We ran r2SCAN on FePt3Ga (C2/c) and found that its electric field gradient Vzz at Fe is -1.65 ×10²¹ V/m², its electric field gradient Vzz at Ga is -2.47 ×10²¹ V/m², its asymmetry parameter of the electric field gradient at Ga is 0.80, its size of the Ga NMR quadrupolar coupling CQ is 10.2 MHz and its Ga NQR frequency ν_NQR (highest line) is 5.63 MHz.
When a germanium interstitial in beta-Ge3N4 (in equilibrium with the host's decomposition products) is calculated with r2SCAN with HSE06 band edges (remark: further charges may be stable), the formation energy E_f of the defect with charge +4 for a Fermi level at the top of the valence band is 0.03 eV, the formation energy E_f of the defect with charge +3 for a Fermi level at the top of the valence band is -0.50 eV, the formation energy E_f of the defect with charge +2 for a Fermi level at the top of the valence band is -0.71 eV, the formation energy E_f of the defect with charge +1 for a Fermi level at the top of the valence band is 1.56 eV and the formation energy E_f of the defect with charge 0 for a Fermi level at the top of the valence band is 5.17 eV.
When CsTl2I3 (P-3m1) is calculated with HSE06, the lowest ω_opt(Γ) (< 0 if imaginary) is 24.49 cm-1.
When ScSb2O4Cl (P4/mmm) is calculated with PBEsol, the hole eff. mass (directional harmonic avg.) is 0.675 m0, the modulus of rigidity (Hill average) is 52.31 GPa, the Hill-averaged Young's modulus is 132.1 GPa, the elastic stiffness constant C11 is 207.9 GPa and the elastic stiffness constant C12 is 127.7 GPa.
When betaII-Li3VO4 is calculated with r2SCAN, the maximum TSM electromechanical coupling k² is 8.7 %, the maximum e31,f is 0.64 C m⁻² and the maximum piezoelectric energy-harvesting figure of merit (FOM) is 5.9 GPa.
When B5N3As2 (Cm) (-1% equibiaxial strain in (001)) is calculated with r2SCAN, the first-shell As bond distance (max.) is 2.064 Å and the lattice strain perpendicular to the (001) planes is 0.390 %.
When WC (P63/mmc) (constrained to the WN lattice) is calculated with r2SCAN, the computed band gap Eg is 0.00 eV. Measurements on unstrained WC (P-6m2) find a band gap of 0 eV (a metal, no gap).
When Rb3Tl3CrBr8 (C2/m) is calculated with r2SCAN+U+rVV10, the E above hull is 59 meV/atom, the density ρ is 4.45 g/cm^3 and the SOC-corrected formation energy is -1.285 eV atom⁻¹.
We ran r2SCAN on Sr2PdGa3Al4 (P-4m2) and found that its formation energy from the elements is -0.50 eV atom⁻¹.
When dhcp Co is calculated with r2SCAN (remark: metallic, and in good metals electrons carry most of the heat), the PBEsol Wiedemann-Franz electronic thermal conductivity κel at 300 K is 280 W/m·K, the K/μ is 2.11, the longitudinal sound velocity vL is 6.30 km s⁻¹, the shear wave velocity is 3.40 km s⁻¹, the average speed of sound is 3.79 km s⁻¹, the θ_Debye is 513 K and the minimum lattice thermal conductivity is 1.5 W/m·K. Experimentally, Co (hcp, P63/mmc) has a longitudinal speed of sound of 5730 m/s (293 K) and a transverse speed of sound of 3037 m/s (polycrystal). Experimentally, Co (phase not stated) has a Debye temperature of 385 K (high-temperature value, from lattice heat capacity, experimental phonon density of states).
When In2C3N6 (C2/m) is calculated with PBEsol, the θD from the mean sound velocity is 393.4 K.
We ran HSE06 on Cs2HgCl4 (Pnma) and found that its computed smallest direct gap is 4.23 eV, its computed electronic band gap Eg with SOC included is 4.22 eV and its computed minimum direct band gap with spin-orbit coupling is 4.22 eV.
When ordered RuSi1.5Ge0.5 (Pn-3m) is calculated with MS-PBEl (remark: doubtful: it includes the strain energy of another functional's geometry), the formation energy from the elements is -0.11 eV atom⁻¹.
We ran r2SCAN on AcAgOSe (P4/nmm) and found that its V/N is 21.4 Å^3/atom.
When Hf2MoAu (P4/mmm) is calculated with r2SCAN, the size of the Mo NMR quadrupolar coupling CQ is 6.07 MHz and the Mo NQR frequency ν_NQR (highest line) is 1.82 MHz.
When Sc3GaO (P63/mmc) is calculated with AM05, the electronic density of states near the Fermi level (within about 0.2 eV) is 1.036 states/eV per atom and the total energy with respect to the Pm-3m structure is 67.12 meV/atom.